| Crystal | Space group | System | Theory | Third-order force as a percentage of the second-order force for classical thermal displacements | Percentage contribution of four-phonon processes to the scattering of heat-carrying phonons | off-diagonal contribution to lattice thermal conductivity in percent |
|---|---|---|---|---|---|---|
| Cu2NiF5 | Cmcm | at 300 K | r2SCAN+U | 27 | 16 | 19 |